Task: estimate the r²SCAN+rVV10 with HSE06 band edges result for the point defect V$_{\mathrm{O}}$ in C$_{6}$H$_{7}$BrO$_{3}$ (space group #19) (site 4a at 0.18 0.53 0.74, in equilibrium with the phases into which the crystal would decompose) (remark: Its formation energy is below zero at every Fermi level, so either the crystal takes up this defect in bulk, or a competing phase that would limit it isn't listed).
Answer: formation energy with Fermi level at valence band top (charge 0) -1.23 eV and formation energy with Fermi level at valence band top (charge -1) 4.49 eV

Q: What does PBEsol give for ZrSn (space group #63)?
A: The volume is 22.4 Å³ per atom.

Q: What does PBE0 give for Hf on In's site next to a vacancy of In in InGaZnO4 (space group P2/m) (an ordered alloy) (remark: the host may rearrange around Hf_In–v_In(+1); Hf_In–v_In can rearrange into a lower defect; the host may rearrange around v_In(0))?
A: The binding energy (positive if they attract) (Hf_In(+1) + v_In(0) → Hf_In–v_In(+1)) is 0.66 eV.

Q: What does r²SCAN+U+rVV10 give for NiFeHfO$_{5}$ (space group #14)?
A: The calculated least direct gap is 0.24 eV.

Q: What does r²SCAN give for CaSeO4 (space group Pmn21)?
A: The calculated band gap is 4.60 eV.

Task: estimate the HSE06 result for Nd$_{7}$O$_{5}$(SeO$_{3}$)$_{4}$Cl$_{3}$ (space group #2) (remark: 4f levels left out).
Answer: calculated least direct gap 5.41 eV

Task: estimate the SevenNet-0 (machine-learned potential) result for Be$_{3}$Zn$_{3}$Se$_{4}$Te$_{2}$ (space group #156).
Answer: elastic constant C44 19.10 GPa, Poisson's ratio (Hill average) 0.339, longitudinal speed of sound in a polycrystal 4.309 km/s, transverse speed of sound in a polycrystal 2.126 km/s and elastic Debye temperature 252.6 K

Task: estimate the PBEsol result for K$_{3}$Au$_{3}$Sb$_{2}$ (space group #166).
Answer: shear modulus 11 GPa and Young's modulus 28 GPa

Measurements on FeTe2 (Pnnm) find a band gap of 0.92 eV (thermal gap).
Task: estimate the PBEsol+DMFT at 600 K with a fixed double counting, paramagnetic result for 1T-FeTe$_{2}$ (double counting: fixed, kelvin: 600).
Answer: paramagnet's gap by DMFT 0.0 eV, mass enhancement by DMFT 3.50, electronic heat capacity coefficient γ by DMFT, per formula unit 44.8 mJ/(mol K²), paramagnet's largest lasting local moment along one axis by DMFT 1.70 μB and largest instantaneous local moment along one axis by DMFT 2.29 μB

Task: estimate the r²SCAN result for SrLaON (space group Pmma).
Answer: rms displacement along one axis at 0 K (Sr) 0.040 Å, rms displacement along one axis at 0 K (La) 0.035 Å, rms displacement along one axis at 0 K (O) 0.064 Å and rms displacement along one axis at 0 K (N) 0.064 Å

Task: estimate the MACE-MPA-0 (machine-learned potential) result for AgHf$_{2}$Ti (space group #123).
Answer: lowest optical phonon at the zone centre (negative if imaginary) 79.37 cm⁻¹

Q: What does r²SCAN+rVV10 give for SrZnPBr (space group #166)?
A: The distance to the next valence band is 0.00 eV.